* Ba3Ga2Si4 (space group C2/m): DFT-r2SCAN unscreened plasma energy of free electrons 3.37 eV, least unscreened plasma energy over polarisations 1.90 eV, lowest plasmon 11.56 eV, sunlight absorbed by an opaque piece 55 %, daylight through a 10 nm film 41 %, width of hyperbolic range 0.00 eV
* FeNiPd14 (space group Amm2): r²SCAN+SOC magnetic hardness parameter 1.23, bound on the energy product 42 kJ/m³, spin magnetisation 0.46 T
* Pt4Cu3Al (space group I4/mmm), -1% biaxial strain in the (001) plane: DFT-r2SCAN lattice constant a 3.943 Å, lattice constant c 13.97 Å, density 15.26 g/cm³, mean distance to the nearest neighbour 2.623 Å, shortest distance from Cu to its first shell of neighbours 2.617 Å, longest distance from Cu to its first shell of neighbours 2.788 Å
* gallium monosulfide (space group R-3m): the study of doping limits (r²SCAN+rVV10, against HSE06's band edges) p-type doping limit above the valence-band top -0.47 eV, n-type doping limit below the conduction-band bottom 0.00 eV, higher doping limit 0.00 eV
* Cs2NpB2O7 (space group C2/c): DFT-r2SCAN energy above hull 0.0 meV/atom, cohesive energy 5.88 eV/atom, density 5.08 g/cm³, formation energy with spin-orbit coupling -2.725 eV/atom
* Ti4Cu (space group I4/mmm): SevenNet-l3i5 (machine-learned potential) shear modulus (Hill average) 20.00 GPa, Young's modulus (Hill average) 56.73 GPa, elastic constant C11 137.9 GPa, elastic constant C12 97.78 GPa, elastic constant C13 111.8 GPa, elastic constant C33 124.0 GPa
* Mn2Se3 (space group R-3m): r²SCAN+rVV10 volume 20.8 Å³ per atom
* NaSmSiO4 (space group Pnma): DFT-r2SCAN (remark: 4f levels left out) energy above hull 0.0 meV/atom, density 4.58 g/cm³
* lanthanum(III) sulfide (space group I-42d): DFT-HSE06 calculated band gap 2.75 eV [measured: La2S3 (phase not stated): band gap 2.8 eV]
* a-Nb0.7Ga0.3O2.2/4H-SiC stack: r²SCAN with hybrid band edges (remark: a learned potential made the glass) hole barrier 2.403 eV
* KCuIrBr6 (space group C2): r²SCAN+rVV10 magnetisation 0.044 T
* Mg7SCl12 (space group R-3): r²SCAN+SOC valence split off energy 0.084 eV, valence spin splitting 0.00 meV, valence spin splitting coefficient α 0.00 eV Å, conduction spin splitting 0.00 meV, conduction spin splitting coefficient α 0.00 eV Å